* CsSnH (Ama2): PBEsol unit cell volume (12 atoms) 390.1 Å³
* HgGaBS4 (I-4): r²SCAN+rVV10 unit cell volume (Z = 2) 268.7 Å³
* Rb4V2O7 (C2/m): r²SCAN unit cell volume 500.0 Å³, number of formula units Z 2
* YOCl (Pmmn): SevenNet-0+D3(BJ) (machine-learned potential) unit cell volume (6 atoms) 127.0 Å³
* BaPtSi2 (Pmmn): r²SCAN cell volume V (Z = 2) 180.5 Å³, volume per atom 22.56 Å³
* RbMgSbI6 (P312): SCAN+rVV10 volume of the unit cell (Z = 1) 396.8 Å³
* KAu (Pm-3m): r²SCAN conventional cell volume 60.63 Å³, number of atoms in the cell 2
* Ta2O5 (C2/m): rVV10 (remark: doubtful) conventional cell volume (Z = 2) 199.7 Å³, volume per atom 14.26 Å³
* Zr3Ta2 (P3m1): EAM (force field) (remark: doubtful: it relaxed to a cell whose proportions differ from the given one's by over 8%) volume of the unit cell 211.1 Å³, number of atoms in the cell 10
* CsTi6Ru8Os8Al8As2 (P4/mmm): r²SCAN cell volume V 516.8 Å³, number of atoms in the cell 33
* LaSb2O4I (P4/mmm): MACE-MPA-0 (machine-learned potential) volume of the conventional unit cell 150.3 Å³, number of formula units Z 1
* C18H10Cl2P2O4 (P21/c): HSE06+D3(BJ) unit cell volume 797.3 Å³, number of atoms in the cell 72